At the r2SCAN+rVV10 level, glassy Ta–Zr–Ti–O (16.8 at.% Ta, 9.5 at.% Zr, 4.3 at.% Ti and 69.5 at.% O) (remark: a learned potential made the glass) shows a density of 6.564 g/cm³, a Young's modulus of 100.829 GPa, a mean coordination of the cations of 5.791, a mean bond length of 2.005 Å and a formation energy of -3.232 eV/atom.
According to r2SCAN+rVV10, Zn2SnGeP4 (I-4) has a density of 4.40 g/cm³, an energy above competing phases of 7 meV/atom and a cohesive energy of 3.40 eV/atom.
According to r2SCAN+U, Bi25FeO39 (P1) has a density of 9.12 g/cm³ and an energy above competing phases of 5 meV/atom.
At the r2SCAN level, SrZn2Si2 (P21/m) shows a density of 4.78 g/cm³.
According to r2SCAN, Na4Nb2SbAsO12 (C2) has a density of 4.19 g/cm³, an energy above competing phases of 98 meV/atom and a cohesive energy of 4.97 eV/atom.
According to r2SCAN, LuGaHfO5 (P2/m) has a density of 7.75 g/cm³ and a cohesive energy of 6.71 eV/atom.
According to r2SCAN+U, BiNi2O2(PO4) (Cmcm) has a density of 6.26 g/cm³ and an energy above competing phases of 38 meV/atom.
At the r2SCAN+rVV10 level, GeMoO5 (C2/c) (spin-restricted) shows a density of 4.44 g/cm³ and a cohesive energy of 5.33 eV/atom.
According to r2SCAN+rVV10, KNaSb2Se2S2 (P1) has a density of 3.82 g/cm³, an energy above competing phases of 29 meV/atom and a cohesive energy of 3.18 eV/atom.
At the r2SCAN level, Li4ZnTeO6 (C2) shows a density of 4.72 g/cm³, an energy above competing phases of -10 meV/atom and a cohesive energy of 4.13 eV/atom.
According to r2SCAN, silver bismuth sulfide (AgBiS2) (P4mm) has a density of 6.775 g/cm³, a mean distance to the nearest neighbour of 2.542 Å, a lattice constant a of 3.965 Å, a lattice constant c of 5.938 Å and a mean distance from the Bi site to its first shell of neighbours of 2.488 Å. In experiments on AgBiS2 (matildite, P-3m1), the density is 6.9 g/cm³ (measured density).
According to r2SCAN, Ta2WO8 (Cm) has a density of 7.36 g/cm³, an energy above competing phases of 18 meV/atom and a cohesive energy of 7.03 eV/atom.
According to r2SCAN, TiCrMn (Amm2) has a density of 6.27 g/cm³, an energy above competing phases of 72 meV/atom, a cohesive energy of 3.81 eV/atom and a states at Fermi level of 0.71 per eV per atom.
According to r2SCAN+rVV10, amorphous La40Zr31Ti29 oxide (remark: a learned potential made the glass) has a density of 5.50 g/cm³.
At the r2SCAN level, RbInO2 (I-42d) shows a density of 5.01 g/cm³ and a cohesive energy of 3.88 eV/atom.
At the rev-vdW-DF2 level, ClF (P21/c) shows a density of 2.42 g/cm³ and an energy above competing phases of 62 meV/atom.
At the r2SCAN level, LiCuGe (P4/nmm) shows a density of 5.01 g/cm³, an energy above competing phases of 103 meV/atom, a cohesive energy of 3.26 eV/atom and a states at Fermi level of 0.41 per eV per atom.
According to r2SCAN+U, Mn2F5 (C2/c) has a density of 4.37 g/cm³. When Mn2F5 (phase not stated) is measured, the density is 3.86 g/cm³ (powder, directly measured, not X-ray).
At the r2SCAN level, amorphous Ni57Zr35Si8 (remark: a learned potential made the glass) shows a density of 7.635 g/cm³ and a formation energy of -0.414 eV/atom.
According to r2SCAN+U, Sr7CaCo3Fe5O24 (Cm) has a density of 5.47 g/cm³.
According to r2SCAN, Sc2Cd (I4/mmm) has a density of 4.873 g/cm³, a mean distance to the nearest neighbour of 3.113 Å, a lattice constant a of 3.226 Å, a lattice constant c of 13.25 Å and a mean distance from the Cd site to its 8 nearest neighbours of 3.113 Å.
At the r2SCAN level, Ni2Be2P (P3m1) shows a density of 5.40 g/cm³, an energy above competing phases of 22 meV/atom, a cohesive energy of 4.49 eV/atom and a states at Fermi level of 0.23 per eV per atom.
At the r2SCAN+rVV10 level, amorphous Ti47Si31Nb22 oxide (remark: a learned potential made the glass) shows a density of 3.419 g/cm³, a Young's modulus of 78.459 GPa, a mean coordination of the cations of 4.865, a mean bond length of 1.835 Å and a formation energy of -3.067 eV/atom.
At the r2SCAN level, Sc5AlSb6 (R3) shows a density of 4.381 g/cm³, a mean distance to the nearest neighbour of 2.765 Å, a lattice constant a of 8.502 Å, a lattice constant c of 17.84 Å and a mean distance from the Sc site to its 4 nearest neighbours of 2.890 Å.
According to r2SCAN, terbium diselenide (TbSe2) (P4/nmm) has a density of 7.63 g/cm³, an energy above competing phases of 33 meV/atom and a states at Fermi level of 0.13 per eV per atom.
At the HSE06 level, Li4AuNI2 (Immm) shows a density of 4.817 g/cm³, a mean distance to the nearest neighbour of 2.221 Å, a lattice constant a of 4.084 Å, a lattice constant b of 6.695 Å, a lattice constant c of 12.42 Å and a mean distance from the Au site to its 2 nearest neighbours of 2.042 Å.
According to r2SCAN+D4, HgS (P63/mmc) has a density of 7.58 g/cm³ and a states at Fermi level of 0.012 per eV per atom. As measured, HgS (cinnabar, P3121) has a density of 8.09 g/cm³.
At the r2SCAN level, Sr3La (P63/mmc) shows a density of 3.28 g/cm³.
At the r2SCAN+rVV10 level, copper selenophosphate (Cu3PSe4) (P-43m) shows a density of 5.52 g/cm³, an energy above competing phases of 35 meV/atom, a cohesive energy of 3.50 eV/atom and a states at Fermi level of 0.24 per eV per atom.
At the r2SCAN level, Pd6Ag3Ge (P21/m) shows a density of 10.98 g/cm³, an energy above competing phases of 19 meV/atom, a cohesive energy of 3.91 eV/atom and a states at Fermi level of 0.38 per eV per atom.
At the PBEsol level, KI2 (P-1) shows a density of 3.518 g/cm³, a mean distance to the nearest neighbour of 3.198 Å and a mean distance from I to its nearest neighbour of 3.049 Å.
At the r2SCAN level, Fe5ZnGa2 (I4/mmm) shows a density of 8.06 g/cm³.